Computed values

crystal  space group  system  functional  remark  result
YScMgAg intermetallic  P4mm, No. 99  -  r2SCAN  -  plasma frequency 3.68 eV; rms Fermi velocity 3.73 ×10⁵ m/s; resistivity times mean free path 14.3 ×10⁻¹⁶ Ω m²; lowest plasma frequency 2.78 eV; highest plasma frequency 4.05 eV; resistivity times mean free path along best axis 11.9 ×10⁻¹⁶ Ω m²
α-Co2Si (100) on top of cubic MgS (100), fit 2  -  -  r2SCAN+rVV10  this method failed a lab check: work of separation  work of separation 1.99 J/m²
calcium ferrite-type Al2MgO4  Pnma, No. 62  oxygen-site nitrogen, site 4c at 0.3 0.25 0.83, in the growth that favours it most  r2SCAN with HSE06 band edges  -  formation energy with Fermi level at valence band top (charge +1) 1.47 eV; formation energy with Fermi level at valence band top (charge 0) 2.56 eV; formation energy with Fermi level at valence band top (charge -1) 4.70 eV
AlZnON  Pca21, No. 29  -  r2SCAN  -  rms displacement along one axis at 298 K (Zn) 0.075 Å; rms displacement along one axis at 298 K (Al) 0.061 Å; rms displacement along one axis at 298 K (O) 0.071 Å; rms displacement along one axis at 298 K (N) 0.064 Å
CaPd2As2  P4/nmm  -  r2SCAN  -  unscreened plasma energy of free electrons 4.14 eV; least unscreened plasma energy over polarisations 3.41 eV; lowest plasmon 14.77 eV; plasmonic quality −ε1/ε2 at 633 nm 0.94; sunlight absorbed by an opaque piece 38 %; daylight through a 10 nm film 50 %
SrVF5 (strontium vanadium fluoride)  C2/c, No. 15  -  r2SCAN+U and HSE06  -  highest polar longitudinal frequency 685 cm-1
SnIrTe4 (tin iridium telluride)  C2/m, No. 12  -  r2SCAN+rVV10  metallic, and in good metals electrons carry most of the heat  bulk over shear modulus 2.21; longitudinal sound speed 3.12 km/s; transverse sound speed 1.66 km/s; mean sound speed 1.85 km/s; Debye temperature 182 K; minimum lattice thermal conductivity 0.39 W/(m K)
ordered CdSn0.5Si0.5As2  Aem2, No. 39  -  SCAN  doubtful: it includes the strain energy of another functional's geometry  energy relative to the I-4 order 22.33 meV/atom
Sr2InF7 (strontium indium fluoride)  P21/c, No. 14  -  r2SCAN  -  electron Frohlich coupling 4.20; electron polaron binding 201 meV; electron polaron mass 1.7 m_e; mean longitudinal polar phonon 45 meV
ZnCd5SeS3Te2  Cm, No. 8  -  HSE06  -  lowest optical phonon at the zone centre (negative if imaginary) 35.65 cm⁻¹
amorphous (SnO2)0.732(Ga2O3)0.093(HfO2)0.175  -  -  r2SCAN+rVV10  a learned potential made the glass  density 6.821 g/cm³; Young's modulus 126.456 GPa; mean coordination of the cations 5.758; mean bond length 2.052 Å; formation energy -2.086 eV/atom
KCdRuCl6  P312  -  r2SCAN+rVV10  -  formation energy -1.34 eV/atom
Tl3LaTm2Te6 (thallium lanthanum thulium telluride)  C2/m, No. 12  -  r2SCAN+rVV10 shifted to the HSE06 gap  -  refractive index at long wavelengths 2.97; electronic permittivity 8.85; refractive index at 589 nm 3.45; birefringence at long wavelengths 0.061; birefringence at 589 nm 0.060; onset of direct absorption at 1 per μm 2.34 eV
FrF5 (francium fluoride)  C2/c, No. 15  -  r2SCAN  -  mean Bader charge (Fr) 0.96 e; mean Bader charge (F) -0.19 e
Pt5GaP (platinum gallium phosphide)  P4/mmm, No. 123  -  SCAN  -  volume 14.6 Å³/atom
NbVCu2Si4 (niobium vanadium copper silicide)  P4mm, No. 99  -  r2SCAN  -  states at the Fermi level 0.16 per eV per atom